Simulation summary

Calculations on TiIr2 (space group Fd-3m) with HSE06 yield a volume of the conventional unit cell of 372.9 Å³ and a number of atoms in the cell of 24.

With r²SCAN+rVV10, we obtain for Li4GeTeSe3 (space group Pmn21) a volume of the conventional unit cell of 428.0 Å³ and a number of atoms in the cell of 18.

Calculations on Hf2CuN (space group Cmcm) with PBEsol yield a volume of the conventional unit cell (Z = 4) of 225.8 Å³.

With PBE, we obtain for heazlewoodite (Ni3S2) a volume of the conventional unit cell (hexagonal axes, 15 atoms) of 202.2 Å³ and a volume per atom of 13.48 Å³.

With r²SCAN+U, we obtain for TbFeO3 (space group Pnma) a volume of the conventional unit cell of 227.0 Å³, a number of formula units Z of 4 and a volume per atom of 11.35 Å³.

Calculations on Ca(N3)2 (space group Fddd) with r²SCAN+rVV10 yield a volume of the conventional unit cell (56 atoms) of 721.8 Å³.

Calculations on Pb2BiF4 (space group R3m) with r²SCAN+rVV10 yield a volume of the conventional unit cell (hexagonal axes, Z = 6) of 850.1 Å³.

With r²SCAN, we obtain for Cd2GeTe4 (space group I-4) a volume of the conventional unit cell (Z = 2) of 472.8 Å³.

With rev-vdW-DF2, we obtain for W2SbP2 (space group P63/mmc) a volume of the conventional unit cell (10 atoms) of 168.2 Å³.

With PBE, we obtain for Cs2CuAlCl6 (space group P4/mmm) a volume of the conventional unit cell of 277.1 Å³ and a number of atoms in the cell of 10.

With EAM (force field), we obtain for Ni3Fe3Cu2 (space group Cmmm) a volume of the conventional unit cell (Z = 2) of 184.1 Å³.

With r²SCAN+D3(BJ), we obtain for Ti3AlN (space group Cmcm) a volume of the conventional unit cell (20 atoms) of 271.5 Å³ and a volume per atom of 13.57 Å³.